Task: estimate the HSE03 result for monoclinic RuIrCu3Al5 in Cm.
Answer: density of states within about 0.4 eV of the Fermi level 0.274 states/eV per atom and energy of mixing from Ir2Cu3Al5 and Ru2Cu3Al5 in the C2/m structure 3.989 meV/atom

Q: What does DFT (PBEsol) give for a Hf substitutional on Al in tetragonal Pt3Al in P4/mbm (1 in 8)?
A: The density of states within about 0.4 eV of the Fermi level is 0.548 states/eV per atom.